Computed values

CsAgCuNbTe4 (space group Ama2, no. 40), temperature: 300
functional: Boltzmann equation in the hybrid HSE06
mean lattice thermal conductivity in HSE06 at 300 K: 0.26 W/(m K)
lattice thermal conductivity in its worst direction at 300 K by the Boltzmann equation in HSE06: 0.13 W/(m K)
ratio of the best direction's lattice thermal conductivity to the worst's at 300 K by the Boltzmann equation in HSE06: 3.05
mean width of the phonons, as a share of their frequency, at 300 K by the Boltzmann equation in HSE06: 5.00 %
share of the lattice thermal conductivity that is tunnelling between modes at 300 K by the Boltzmann equation in HSE06: 25.13 %